First-principles data

1. Ba0.5Pb0.5Hf0.75Sn0.25O3/YLuO3 on a (001) Ba0.5Pb0.5Hf0.75Sn0.25O3 substrate: a dielectric-dependent hybrid+SOC (remark: this method failed a lab check: barrier for electrons) band offset CBM(YLuO3) − CBM(Ba0.5Pb0.5Hf0.75Sn0.25O3) 1.970 eV
2. InAs/InAlSb (In content 18.75%) on a (110) InAs substrate: HSE06+SOC band offset CBM(In0.1875Al0.8125Sb) − CBM(InAs) 1.230 eV, band offset VBM(InAs) − VBM(In0.1875Al0.8125Sb) -0.424 eV, computed bandgap of InAs 0.300 eV, computed bandgap of In0.1875Al0.8125Sb 1.106 eV
3. Al0.9375Ga0.0625As0.1875Sb0.8125/InAs on a (001) InAs0.875Sb0.125 substrate: HSE06+SOC band offset CBM(InAs) − CBM(Al0.9375Ga0.0625As0.1875Sb0.8125) -1.27 eV, band offset VBM(Al0.9375Ga0.0625As0.1875Sb0.8125) − VBM(InAs) 0.110 eV, computed bandgap of Al0.9375Ga0.0625As0.1875Sb0.8125 1.38 eV, computed bandgap of InAs 0.215 eV
4. In0.1875Al0.6875Ga0.125P/AlAsP (P content 68.75%) on a (001) Al0.9375Ga0.0625P substrate: HSE06+SOC band offset CBM(AlAs0.3125P0.6875) − CBM(In0.1875Al0.6875Ga0.125P) -0.130 eV, band offset VBM(In0.1875Al0.6875Ga0.125P) − VBM(AlAs0.3125P0.6875) -0.00684 eV, computed bandgap of In0.1875Al0.6875Ga0.125P 2.13 eV, computed bandgap of AlAs0.3125P0.6875 1.99 eV
5. ZnCdSe (Zn content 18.75%)/MgSSe (Se content 12.5%) on a (001) InP substrate: HSE06+SOC band offset CBM(MgS0.875Se0.125) − CBM(Zn0.1875Cd0.8125Se) 1.38 eV, band offset VBM(Zn0.1875Cd0.8125Se) − VBM(MgS0.875Se0.125) 1.21 eV, computed bandgap of Zn0.1875Cd0.8125Se 1.46 eV, computed bandgap of MgS0.875Se0.125 4.05 eV
6. Ge/Si0.875Sn0.125 on Ge(001): HSE06+SOC band offset CBM(Si0.875Sn0.125) − CBM(Ge) -0.484 eV, computed bandgap of Ge 0.716 eV
7. In0.1875Ga0.8125As0.5Sb0.5/Hg0.375Zn0.3125Mg0.3125S0.875Te0.125 on a (110) InP substrate: HSE06+SOC (remark: this method failed a lab check: barrier for electrons) band offset CBM(Hg0.375Zn0.3125Mg0.3125S0.875Te0.125) − CBM(In0.1875Ga0.8125As0.5Sb0.5) -0.424 eV
8. In0.375Ga0.625As/Al0.125Ga0.875As0.3125Sb0.6875 on InP(001): HSE06+SOC band offset CBM(Al0.125Ga0.875As0.3125Sb0.6875) − CBM(In0.375Ga0.625As) 0.612 eV, band offset VBM(In0.375Ga0.625As) − VBM(Al0.125Ga0.875As0.3125Sb0.6875) -0.472 eV, computed bandgap of In0.375Ga0.625As 0.602 eV, computed bandgap of Al0.125Ga0.875As0.3125Sb0.6875 0.741 eV
9. Hg0.6875Zn0.3125S0.1875Se0.8125/CdSeTe (Te content 18.75%) on a (001) GaSb substrate: HSE06+SOC band offset CBM(CdSe0.8125Te0.1875) − CBM(Hg0.6875Zn0.3125S0.1875Se0.8125) 0.692 eV, band offset VBM(Hg0.6875Zn0.3125S0.1875Se0.8125) − VBM(CdSe0.8125Te0.1875) 0.139 eV, computed bandgap of Hg0.6875Zn0.3125S0.1875Se0.8125 0.358 eV, computed bandgap of CdSe0.8125Te0.1875 1.19 eV
10. InAs0.875Sb0.125/AlSb on AlSb(001): HSE06+SOC band offset CBM(AlSb) − CBM(InAs0.875Sb0.125) 1.456 eV, band offset VBM(InAs0.875Sb0.125) − VBM(AlSb) -0.015 eV, computed bandgap of InAs0.875Sb0.125 0.102 eV, computed bandgap of AlSb 1.543 eV
11. β-Al0.75In0.5Ga0.75O3/β-Ga2O3 on β-Ga2O3(001): a dielectric-dependent hybrid+SOC band offset CBM(β-Ga2O3) − CBM(β-Al0.75In0.5Ga0.75O3) -0.061 eV, computed bandgap of β-Al0.75In0.5Ga0.75O3 4.990 eV, computed bandgap of β-Ga2O3 5.041 eV
12. In0.3125Al0.6875As0.25Sb0.75/GaSb on GaSb(001): HSE06+SOC band offset CBM(GaSb) − CBM(In0.3125Al0.6875As0.25Sb0.75) -0.339 eV, band offset VBM(In0.3125Al0.6875As0.25Sb0.75) − VBM(GaSb) -0.364 eV, computed bandgap of In0.3125Al0.6875As0.25Sb0.75 1.292 eV, computed bandgap of GaSb 0.589 eV
13. Ge/Si0.6875Ge0.1875Sn0.125 on a (001) Si0.1875Ge0.8125 substrate: HSE06+SOC band offset CBM(Si0.6875Ge0.1875Sn0.125) − CBM(Ge) -0.297 eV, band offset VBM(Ge) − VBM(Si0.6875Ge0.1875Sn0.125) 0.395 eV, computed bandgap of Ge 0.710 eV, computed bandgap of Si0.6875Ge0.1875Sn0.125 0.808 eV
14. InP/Hg0.375Zn0.625Se on InP(110): HSE06+SOC (remark: this method failed a lab check: barrier for electrons) band offset CBM(Hg0.375Zn0.625Se) − CBM(InP) -0.374 eV
15. In0.3125Al0.6875As0.5P0.5/GaAsP (P content 37.5%) on a (001) GaAs substrate: HSE06+SOC band offset CBM(GaAs0.625P0.375) − CBM(In0.3125Al0.6875As0.5P0.5) 0.029 eV, band offset VBM(In0.3125Al0.6875As0.5P0.5) − VBM(GaAs0.625P0.375) -0.406 eV, computed bandgap of In0.3125Al0.6875As0.5P0.5 1.983 eV, computed bandgap of GaAs0.625P0.375 1.605 eV
16. AlGaAs (Al content 12.5%)/GaAsSb (Sb content 12.5%) on a (001) GaAs0.875Sb0.125 substrate: HSE06+SOC band offset CBM(GaAs0.875Sb0.125) − CBM(Al0.125Ga0.875As) -0.112 eV, band offset VBM(Al0.125Ga0.875As) − VBM(GaAs0.875Sb0.125) -0.200 eV, computed bandgap of Al0.125Ga0.875As 1.305 eV, computed bandgap of GaAs0.875Sb0.125 0.993 eV
17. InAs/AlAsSb (Sb content 56.25%) on a (001) InP substrate: HSE06+SOC band offset CBM(AlAs0.4375Sb0.5625) − CBM(InAs) 1.08 eV, band offset VBM(InAs) − VBM(AlAs0.4375Sb0.5625) 0.0826 eV, computed bandgap of InAs 0.319 eV, computed bandgap of AlAs0.4375Sb0.5625 1.48 eV
18. In0.0625Al0.4375Ga0.5N/In0.125Ga0.875N on GaN(0001): HSE06+SOC band offset CBM(In0.125Ga0.875N) − CBM(In0.0625Al0.4375Ga0.5N) -0.666 eV, computed bandgap of In0.0625Al0.4375Ga0.5N 3.827 eV, computed bandgap of In0.125Ga0.875N 2.746 eV
19. Ba0.5Sr0.5Hf0.5Ti0.5O3/NaTaO3 on a (001) AgNbO3 substrate: a dielectric-dependent hybrid+SOC (remark: this method failed a lab check: barrier for electrons) band offset CBM(NaTaO3) − CBM(Ba0.5Sr0.5Hf0.5Ti0.5O3) -0.318 eV
20. InGaAs (In content 43.75%)/In0.75Ga0.25As0.1875P0.8125 on a (001) In0.25Ga0.75As substrate: HSE06+SOC band offset CBM(In0.75Ga0.25As0.1875P0.8125) − CBM(In0.4375Ga0.5625As) 0.231 eV, band offset VBM(In0.4375Ga0.5625As) − VBM(In0.75Ga0.25As0.1875P0.8125) 0.365 eV, computed bandgap of In0.4375Ga0.5625As 0.747 eV, computed bandgap of In0.75Ga0.25As0.1875P0.8125 1.34 eV
21. In0.9375Ga0.0625As/AlAs0.1875Sb0.8125 on InAs(001): HSE06+SOC band offset CBM(AlAs0.1875Sb0.8125) − CBM(In0.9375Ga0.0625As) 1.295 eV, band offset VBM(In0.9375Ga0.0625As) − VBM(AlAs0.1875Sb0.8125) -0.100 eV, computed bandgap of In0.9375Ga0.0625As 0.277 eV, computed bandgap of AlAs0.1875Sb0.8125 1.472 eV
22. Al0.125Ga0.875As0.6875P0.3125/GaAs on a (001) GaAs substrate: HSE06+SOC band offset CBM(GaAs) − CBM(Al0.125Ga0.875As0.6875P0.3125) -0.232 eV, band offset VBM(Al0.125Ga0.875As0.6875P0.3125) − VBM(GaAs) -0.157 eV, computed bandgap of Al0.125Ga0.875As0.6875P0.3125 1.693 eV, computed bandgap of GaAs 1.304 eV
23. PbHf0.75Ge0.25O3/SrZrO3 on a (001) SrZrO3 substrate: a dielectric-dependent hybrid+SOC (remark: this method failed a lab check: barrier for electrons) band offset CBM(SrZrO3) − CBM(PbHf0.75Ge0.25O3) 1.322 eV
24. In0.25Ga0.75As0.3125Sb0.6875/Al0.1875Ga0.8125Sb on GaSb(001): HSE06+SOC band offset CBM(Al0.1875Ga0.8125Sb) − CBM(In0.25Ga0.75As0.3125Sb0.6875) 0.507 eV, band offset VBM(In0.25Ga0.75As0.3125Sb0.6875) − VBM(Al0.1875Ga0.8125Sb) -0.005 eV, computed bandgap of In0.25Ga0.75As0.3125Sb0.6875 0.297 eV, computed bandgap of Al0.1875Ga0.8125Sb 0.800 eV